With r²SCAN, we obtain for a (01-12)-oriented CaIn2HfO6 surface in R3 (terminated by 2 O, with CaHf beneath and, on the other side, O-terminated, with O and 2 In beneath) an averaged surface energy E_surf of 1.26 J/m², a filled surface-state level above Ev of 0.45 eV, an unoccupied surface-state depth (Ec − Ess) of 0.29 eV and a mean surface stress (fxx + fyy)/2 (tension positive) of 0.5 N/m.
Calculations on the (20-1) surface of CoC2O4·2H2O in C2/c (ending in CoC2O4 over 2 H and, on the other side, ending in 2 H over O) with r2SCAN+U+rVV10 yield an averaged surface energy E_surf of 0.37 J/m² and a mean surface stress (fxx + fyy)/2 (tension positive) of 0.6 N/m.
Calculations on a (0 0 1)-oriented ErPt2Si2 surface in P4/nmm (Er-terminated, with Pt beneath and, on the other side, Si-terminated, with 2 Pt beneath) with r²SCAN yield an averaged surface energy E_surf of 1.78 J/m² and a mean surface stress (fxx + fyy)/2 (tension positive) of 0.1 N/m.
With r²SCAN, we obtain for the (100) surface of AgTi4(PO4)6 in P-1 (ending in AgO (out of AgO2) over O and, on the other side, ending in O (out of AgO2) over O) an averaged surface energy E_surf of 0.67 J/m² and a mean surface stress (fxx + fyy)/2 (tension positive) of 0.0 N/m.